Simulation summary

compound & symmetry & system & functional & remark & result & experiment \\
\hline
Au(111)/MgPd(111) junction & - & - & r2SCAN+rVV10 & - & ideal work of separation 2.57 J m⁻²; shortest nearest-neighbor distance across the interface 2.64 angstrom; work function difference (Au minus MgPd) 0.811 eV & - \\
rubidium cerium plutonium selenide (Rb3Ce2PuSe6) & C2/m & - & r2SCAN+rVV10 & - & 4p orbital population per Rb atom (occupied states) 6.0; occupied Rb 4p band centre relative to the VBM -11.70 eV; 5d orbital population per Ce atom (occupied states) 1.7; 4f orbital population per Ce atom (occupied states) 1.2; occupied Ce 4f band centre relative to the VBM -0.24 eV; 6d orbital population per Pu atom (occupied states) 2.0 & - \\
BaCuAmSe3 & Cmcm & - & r2SCAN+rVV10 & - & average Bader charge of Ba 1.45 e; average Bader charge of Cu 0.32 e; average Bader charge of Am 1.59 e; average Bader charge of Se -1.12 e & - \\
K2Zn2O3 & P21/c & - & HSE06 with spin-orbit coupling where it matters, over all directions & - & conduction-band effective mass 0.32 m_e & - \\
Ti3Mo3Ga2 & R32 & - & r2SCAN & - & formation energy per atom -0.3 eV atom⁻¹ & - \\
lead nickel oxide (Pb2Ni2O7) & Fd-3m & - & r2SCAN & - & formation energy per atom -0.9 eV atom⁻¹ & - \\
Li6LaPd2 & P4/mmm & - & r2SCAN & - & spectral extent of optical hyperbolicity 0.00 eV; average interband contribution to Im(ε) in the 800–2500 nm range 31 & - \\
H7Si14C14O3 & R-3 & - & r2SCAN+rVV10 & no self-trapped carrier was found & hole self-trapping energy 0.00 eV & - \\
Ti4C2SbAs & P-6m2 & - & r2SCAN & - & N(E_F) including spin-orbit coupling 0.55 per eV per atom & - \\
ferrobustamite (CaFeSi2O6) & - & - & r2SCAN+U & - & E above hull 8 meV per atom; density ρ 3.41 g/cm3 & CaFeSi2O6 (hedenbergite, C2/c): density 3.538 g/cm³ \\
TaNbC2 & P-6m2 & - & SCAN & - & cell volume per atom 11 A^3/atom & - \\
K2MgNp2S6 & C2/m & - & r2SCAN+rVV10 & - & minimum Mg–S interatomic distance 2.64 angstrom; minimum Np–S interatomic distance 2.70 angstrom; minimum K–S interatomic distance 3.17 angstrom & - \\
Sr8PdCu2 & C2/m & - & r2SCAN+rVV10 & - & elastic stiffness C46 0.1 GPa & - \\
TaMoIr2 & I-4m2 & - & PBEsol+SOC & - & computed electronic band gap 0.0 eV & - \\
nickel(II) hexafluoroantimonate & P-1 & - & r2SCAN+U+rVV10 & - & single-axis rms displacement u_rms (Ni, 298 K) 0.095 angstrom; single-axis rms displacement u_rms (Sb, 298 K) 0.093 angstrom; single-axis rms displacement u_rms (F, 298 K) 0.126 angstrom & - \\
intermetallic Ti2Mn4Al3 & P-3m1 & - & r2SCAN & - & formation energy per atom -0.3 eV atom⁻¹ & - \\
aluminum gallium selenide (Al3GaSe6) & Cm & under biaxial strain of +3% in the (001) plane, other dimensions fixed & HSEsol & - & computed electronic band gap 2.9 eV & - \\
CrCo2 & Cmcm & - & r2SCAN & - & elastic stiffness C44 67.4 GPa; elastic stiffness C55 106 GPa; elastic stiffness C66 115 GPa & - \\
HfSiO4 & I41/amd & F on O's site next to interstitial H & HSE06 & some electrons of F_O–H_i(-4) may be the host's own & metastable (3-/4-) thermodynamic transition level above the valence band edge 6.67 eV; metastable (3-/4-) thermodynamic transition level below the conduction band edge 0.57 eV & - \\
intermetallic SrPdCu4 & P-6m2 & +0.75% equibiaxial strain in (0001) & BLYP & doubtful: the k-mesh, or the interpolation on it, may be too coarse & density of states N(E) averaged over approximately E_F ± 0.2 eV 0.287 states/eV per atom & - \\
β-PtO2 & Pnnm & -4.5% uniaxial strain along [001], other dimensions held & r2SCAN & - & lowest ω_opt(Γ) (< 0 if imaginary) 182.2 cm⁻¹ & - \\
Cu3HgZn2GaSiTe8 & P2 & - & HSE06 & - & computed electronic band gap 1.1 eV & - \\
calcium hafnium nitride (CaHfN2) & R-3m & - & r2SCAN & - & cell volume per atom 13 A^3/atom & - \\
intermetallic Y12Ni6Pb (110) surface & Im-3 & YNi termination above 2 Y & r2SCAN & - & work function φ 3.3 eV & - \\